DFT results

When Rb6MoP4 (P6_3mc) is calculated with r2SCAN+rVV10, the number of 4p electrons per rubidium atom in filled states is 6.0, the VBM-referenced center of mass of the occupied Rb 4p partial DOS is -11.99 eV, the number of 4d electrons per molybdenum atom in filled states is 5.1, the number of 3p electrons per phosphorus atom in filled states is 4.3 and the VBM-referenced center of mass of the occupied P 3p partial DOS is -1.41 eV.
When Sc3Pt2Ga9 (Immm) is calculated with DFT-r2SCAN, the number of 4p electrons per gallium atom in filled states is 2.3 and the E_F-referenced center of mass of the occupied Ga 4p partial DOS is -3.95 eV.
We ran DFT-r2SCAN on ScRh4ZnIn2 (P4/mmm) and found that its number of 3d electrons per scandium atom in filled states is 1.7, its E_F-referenced center of mass of the occupied Sc 3d partial DOS is -2.63 eV, its number of 4d electrons per rhodium atom in filled states is 8.5, its E_F-referenced center of mass of the occupied Rh 4d partial DOS is -2.34 eV, its number of 3d electrons per zinc atom in filled states is 10 and its E_F-referenced center of mass of the occupied Zn 3d partial DOS is -7.05 eV.
We ran r2SCAN+rVV10 on LaCuSe2 (P3m1) and found that its number of 5d electrons per lanthanum atom in filled states is 1.9, its number of 4f electrons per lanthanum atom in filled states is 0.2, its VBM-referenced center of mass of the occupied La 4f partial DOS is -1.47 eV, its number of 3d electrons per copper atom in filled states is 9.8, its VBM-referenced center of mass of the occupied Cu 3d partial DOS is -1.81 eV and its number of 4p electrons per selenium atom in filled states is 4.7.
When La2CuGa4Al3 (P-4m2) is calculated with DFT-r2SCAN, the number of 5d electrons per lanthanum atom in filled states is 2.2, the E_F-referenced center of mass of the occupied La 5d partial DOS is -2.65 eV, the number of 4f electrons per lanthanum atom in filled states is 0.2, the E_F-referenced center of mass of the occupied La 4f partial DOS is -1.70 eV, the number of 3d electrons per copper atom in filled states is 9.7 and the E_F-referenced center of mass of the occupied Cu 3d partial DOS is -3.28 eV.
When TaVP4 (Cm) is calculated with DFT-r2SCAN, the number of 5d electrons per tantalum atom in filled states is 4.1, the E_F-referenced center of mass of the occupied Ta 5d partial DOS is -3.34 eV, the number of 3d electrons per vanadium atom in filled states is 4.0, the E_F-referenced center of mass of the occupied V 3d partial DOS is -2.24 eV, the number of 3p electrons per phosphorus atom in filled states is 3.5 and the E_F-referenced center of mass of the occupied P 3p partial DOS is -3.83 eV.
When double perovskite Ba2ScOsO6 is calculated with DFT-r2SCAN, the number of 5p electrons per barium atom in filled states is 5.9, the VBM-referenced center of mass of the occupied Ba 5p partial DOS is -11.81 eV, the number of 3d electrons per scandium atom in filled states is 1.3, the VBM-referenced center of mass of the occupied Sc 3d partial DOS is -4.06 eV, the number of 5d electrons per osmium atom in filled states is 5.3 and the VBM-referenced center of mass of the occupied Os 5d partial DOS is -4.60 eV.
We ran DFT-r2SCAN on RuV4S8 (P6_3/mmc) and found that its number of 4d electrons per ruthenium atom in filled states is 6.9, its E_F-referenced center of mass of the occupied Ru 4d partial DOS is -2.93 eV, its number of 3d electrons per vanadium atom in filled states is 3.9, its E_F-referenced center of mass of the occupied V 3d partial DOS is -2.53 eV, its number of 3p electrons per sulfur atom in filled states is 4.4 and its E_F-referenced center of mass of the occupied S 3p partial DOS is -4.12 eV.
When NiPd6Au2 (C2/m) is calculated with DFT-r2SCAN, the number of 3d electrons per nickel atom in filled states is 8.5, the E_F-referenced center of mass of the occupied Ni 3d partial DOS is -2.55 eV, the number of 4d electrons per palladium atom in filled states is 9.3, the E_F-referenced center of mass of the occupied Pd 4d partial DOS is -2.46 eV, the number of 5d electrons per gold atom in filled states is 9.7 and the E_F-referenced center of mass of the occupied Au 5d partial DOS is -4.07 eV.
When Mg3RuPd2Ga3 (P-62m) is calculated with DFT-r2SCAN, the number of 4d electrons per ruthenium atom in filled states is 7.6, the E_F-referenced center of mass of the occupied Ru 4d partial DOS is -2.12 eV, the number of 4d electrons per palladium atom in filled states is 9.5, the E_F-referenced center of mass of the occupied Pd 4d partial DOS is -3.31 eV, the number of 4s electrons per gallium atom in filled states is 1.3 and the E_F-referenced center of mass of the occupied Ga 4s partial DOS is -6.53 eV.
When FeZn2Al (I4/mmm) is calculated with DFT-r2SCAN, the number of 3d electrons per iron atom in filled states is 7.0, the E_F-referenced center of mass of the occupied Fe 3d partial DOS is -2.24 eV, the number of 3d electrons per zinc atom in filled states is 9.9, the E_F-referenced center of mass of the occupied Zn 3d partial DOS is -7.75 eV, the number of 3p electrons per aluminum atom in filled states is 3.0 and the E_F-referenced center of mass of the occupied Al 3p partial DOS is -4.26 eV.
We ran DFT-r2SCAN on ZnInGa (C2/m) and found that its number of 4s electrons per gallium atom in filled states is 1.4, its E_F-referenced center of mass of the occupied Ga 4s partial DOS is -5.70 eV, its number of 4p electrons per gallium atom in filled states is 2.2 and its E_F-referenced center of mass of the occupied Ga 4p partial DOS is -3.70 eV.